formula & symmetry & system & functional & remark & result & observed \\
\hline
triclinic C8H12Cl2N2O2 & P-1, #2 & - & r2SCAN+rVV10 & - & volume 9.5 Å³ per atom & - \\
Cs3Fe2S4 & Pnma & - & r2SCAN+rVV10 & - & vibrational free energy (50 K) 28 meV/atom; vibrational free energy (100 K) 22 meV/atom; vibrational free energy (200 K) -3 meV/atom; vibrational free energy (298 K) -38 meV/atom; vibrational free energy (600 K) -189 meV/atom; vibrational free energy (1000 K) -449 meV/atom & - \\
tetragonal CaFeO4 & I41/a, #88 & - & r2SCAN meta-GGA & - & mean electron effective mass 2.58 electron masses & - \\
trigonal CrTeSe & P3m1, #156 & - & r2SCAN+rVV10 & - & reflectance (450 nm) 44 %; reflectance (550 nm) 37 %; reflectance (633 nm) 28 %; reflectance (650 nm) 29 % & - \\
orthorhombic ScCuSi & Pnma, #62 & - & r2SCAN meta-GGA & - & shear modulus 68.4 GPa; Young's modulus 173 GPa; Poisson ratio 0.26; density 4.87 g/cm³; hydrostatic bulk modulus 121 GPa; universal anisotropy index 0.54 & density 4.81 g/cm³ (TiNiSi type, X-ray density, X-ray diffraction) \\
rhombohedral TiCl2 & R3m, #160 & - & rVV10 & - & lowest optical phonon at the zone centre (negative if imaginary) 187.7 cm⁻¹ & - \\
monoclinic Mn2ZnN & C2/m, #12 & - & r2SCAN meta-GGA & - & electrons per atom (filled shells, Mn 3d) 5.5; band centre from the Fermi level (filled shells, Mn 3d) -3.46 eV; electrons per atom (filled shells, Zn 3d) 10; band centre from the Fermi level (filled shells, Zn 3d) -7.81 eV; electrons per atom (filled shells, N 2p) 4.4; band centre from the Fermi level (filled shells, N 2p) -5.73 eV & - \\
cubic ScVZn4 & F-43m, #216 & - & r2SCAN + SOC & - & spin magnetisation 0.41 T & - \\
monoclinic Y4GeTe4 & C2/m, #12 & Te interstitial, in the growth environment that most promotes this defect & r2SCAN+rVV10 with HSE06 band edges & further charges may be stable & formation energy with Fermi level at valence band top (charge 0) 2.64 eV & - \\
rhombohedral Mn3Ge2 & R-3m, #166 & - & r2SCAN meta-GGA & - & formation energy -0.12 eV per atom & - \\
orthorhombic In2SnO5 & Cmcm, #63 & T = 300 K & r2SCAN meta-GGA & - & cubic forces at classical thermal displacements percent of harmonic 15; four phonon percent of heat carrying phonons scattering 10; tunnelling percent of conductivity 5 & - \\
monoclinic Rb2KYCl6 & P21/c, #14 & - & HSE06 hybrid DFT & - & calculated band gap 6.87 eV & - \\